SeTi3 (space group Pm-3n) / PBEsol+DMFT / electronic heat capacity coefficient γ: 17.216 mJ/(mol K²)
Co2Cu4Al (space group Cm) / PBEsol+DMFT / electronic heat capacity coefficient γ: 36.974 mJ/(mol K²)
AgIn4Ni (space group P4/mmm), biaxial ε∥ = +0.5%, (001) plane / PBEsol+DMFT / electronic heat capacity coefficient γ: 5.766 mJ/(mol K²)
CCr2Cu (space group Pmmn) / PBEsol+DMFT / electronic heat capacity coefficient γ: 13.548 mJ/(mol K²)
CrCuGa2Hf2Ir2 (space group P-4m2) / PBEsol+DMFT / electronic heat capacity coefficient γ: 58.360 mJ/(mol K²)
CNNbV (space group P4/nmm) / PBEsol+DMFT / electronic heat capacity coefficient γ: 6.116 mJ/(mol K²)
Fe5Nb4Sc (space group P4/mmm) / PBEsol+DMFT / electronic heat capacity coefficient γ: 65.42 mJ/(mol K²)
Pd2Y3Zn (space group P4/mmm) / PBEsol+DMFT / electronic heat capacity coefficient γ: 9.672 mJ/(mol K²)
perovskite O3RuY, biaxial ε∥ = +1.6%, (010) plane / PBEsol+DMFT / electronic heat capacity coefficient γ: 52.70 mJ/(mol K²)
CrHf2NbN4 (space group C2/m), on the lattice of CrTi2NbN4 / PBEsol+DMFT / electronic heat capacity coefficient γ: 15.728 mJ/(mol K²)
Mn5Pd (space group Pmmm) / PBEsol+DMFT / electronic heat capacity coefficient γ: 27.708 mJ/(mol K²)
OV2Zr (space group Cmmm) / PBEsol+DMFT / electronic heat capacity coefficient γ: 16.832 mJ/(mol K²)